First-principles data

At the HSE06 + SOC level, electrons in 2H-CuInO2 [P63/mmc] shows a highest power factor over relaxation time (300 K) of 2.8 ×10¹⁰ W/(m K² s), a highest power factor over relaxation time (600 K) of 8.4 ×10¹⁰ W/(m K² s) and a highest power factor over relaxation time (900 K) of 15 ×10¹⁰ W/(m K² s).
At the HSE06 level, magnesium cadmium bromide (Mg$_2$CdBr$_6$) [P$\bar{3}$1m] shows a calculated least direct gap of 4.73 eV and a calculated band gap with spin-orbit coupling of 4.61 eV.
According to r²SCAN+rVV10, melt-quenched amorphous Ge$_{36}$Se$_{22}$Te$_{42}$ (remark: a learned potential made the glass; this method failed its lab check; its conductivities tend to be low) has a Allen-Feldman thermal conductivity (600 K) of 0.136 W/(m K).
At the vdW-DF-C09 level, Al$_3$Cu$_3$Ni$_3$NbTi$_2$ [Imm2] shows a density of states within about 0.4 eV of the Fermi level of 0.386 states/eV per atom.